First-principles data

Within DFT-r2SCAN, the Ir-Ru compound IrRu5 in Cmmm, #65 is found to have a volume of the unit cell of 164.5 Å³ and a number of atoms in the cell of 12.
gold chloride (AuCl3) in P2_1/c, #14 was studied in DFT-r2SCAN, where its volume of the unit cell equals 448.0 Å³ and its number of atoms in the cell equals 16.
Li3SbSe4 in I-42m, #121 was studied in r²SCAN+rVV10, where its volume of the unit cell (Z = 2) equals 397.1 Å³.
silver aluminum sulfide (AgAlS2) in R-3m, #166 was studied in DFT-r2SCAN, where its volume of the unit cell (hexagonal axes) equals 235.9 Å³ and its number of formula units Z equals 3.
the Co-Zn-Ga compound Co3ZnGa2 in P4/mmm, #123 was studied in HISS, where its volume of the unit cell (Z = 1) equals 67.38 Å³.
yttrium zirconium nitride (Y5ZrN6) in C2/m, #12 was studied in DFT-r2SCAN, where its volume of the unit cell equals 338.4 Å³, its number of atoms in the cell equals 24 and its volume per atom equals 14.10 Å³.
Within DFT-PBE, PtNiGeSi in P21/m is found to have a volume of the unit cell of 117.1 Å³, a number of atoms in the cell of 8 and a volume per atom of 14.64 Å³.
Within DFT (LDA), magnesium zinc indium oxide (MgZn2In2O6) in Cm, #8 is found to have a volume of the unit cell of 272.8 Å³ and a number of formula units Z of 2.
Within DFT-r2SCAN, the Ta-Nb-Pd compound TaNbPd3 in P4mm, #99 is found to have a volume of the unit cell of 161.4 Å³ and a number of formula units Z of 2.
the Mo-Zn-Al compound MoZn2Al in P4/mmm, #123 was studied in PET-OMAD-S (machine-learned potential), where its volume of the unit cell (Z = 1) equals 56.18 Å³.
gold copper gallium telluride (AuCuGa2Te4) in I-42m, #121 was studied in DFT (LDA), where its volume of the unit cell (Z = 2) equals 449.8 Å³.
SiI3 in R-3, #148 was studied in HSE06+D3 (remark: doubtful: two programs disagree under rev-vdW-DF2), where its volume of the unit cell (hexagonal axes) equals 1090 Å³, its number of formula units Z equals 6 and its volume per atom equals 45.41 Å³.